Simulation summary

## YbAgF4 in I4/mcm
r2SCAN meta-GGA results
magnitude of ms(Yb) with SOC: 0.85 μB

## UNi5 in F-43m
r2SCAN meta-GGA results
magnitude of ms(U) with SOC: 0.46 μB
magnitude of ms(Ni) with SOC: 0.17 μB
total spin mag. moment incl. SO coupling: 0.15 μB per formula unit

## MgNpS3 in P2_1/m
r2SCAN meta-GGA results
magnitude of ms(Np) with SOC: 2.78 μB

## Zr3FeIr2ZnAl2 in Amm2
r2SCAN meta-GGA results
magnitude of ms(Zr) with SOC: 0.11 μB
magnitude of ms(Fe) with SOC: 2.31 μB

## BaFeOsP2 in I-4m2
r2SCAN meta-GGA results
magnitude of ms(Fe) with SOC: 2.01 μB

## Ba3U2SnS9 in P-3m1
r²SCAN+rVV10 results
magnitude of ms(U) with SOC: 1.36 μB

## Cr3RuIr4 in Pmma
r2SCAN meta-GGA results
magnitude of ms(Ru) with SOC: 0.87 μB

## TlNpF5 in Immm
r2SCAN meta-GGA results
magnitude of ms(Np) with SOC: 2.41 μB

## CaPuTe2 in P-3m1
r²SCAN+rVV10 results
magnitude of ms(Pu) with SOC: 5.18 μB
total spin mag. moment incl. SO coupling: 5.72 μB per formula unit

## Cs2InCmI6 in Fm-3m
r²SCAN+rVV10 results
Cm spin moment magnitude (with SOC): 6.64 μB
total spin mag. moment incl. SO coupling: 6.84 μB per formula unit